Calculated properties

Within GGA-PBE, CsH3IF3 (R3) is found to have a total spin moment of 0.00 μB per formula unit.